Simulation summary

According to PBEsol+SOC, EuFCl [P4/nmm] has a net magnetic moment per formula unit of 6.96 μB. According to r2SCANh, magnesium metastannate [R32, #155] has a net moment of 0.00 μB per formula unit. According to r²SCAN, Na3MnSb2Se6 [C2/m] has a net moment of 4.34 μB/formula unit. At the PBEsol level, Co1 Gd1 Ge3 [I4mm, #107] (remark: other calculations of this phase find no net moment) shows a total spin moment of 6.86 μB per formula unit. According to r2SCAN+rVV10, Cl1 I2 O1 Ta1 [C2/m, #12] has a total spin moment per formula unit of 0.00 μB. At the r²SCAN level, Ag5 F12 H2 [C2/m, #12] (remark: the magnetic order is undecided) shows a magnetic moment of 1.00 μB per formula unit. According to r²SCAN, Ca2 H3 In1 O4 [P3m1, #156] has a magnetic moment of 0.00 μB/formula unit. At the r2SCAN+rVV10 level, LaOBr [P4/nmm] shows a net magnetic moment per formula unit of 0.00 μB. At the PBEsol level, Hf1 N3 Zr2 [I4/mmm, #139] shows a total magnetic moment of 0.00 μB per formula unit. According to PBEsol, alpha-ZrCr₂ has a total magnetic moment per formula unit of 0.00 μB. According to r²SCAN, K1 O2 Tl1 [R3̄m, #166] has a magnetic moment of 0.00 μB/formula unit. According to HSE06, Dy1 H1 S1 [P6̄m2, #187] (remark: other calculations of this phase find no net moment) has a net moment per formula unit of 5.00 μB.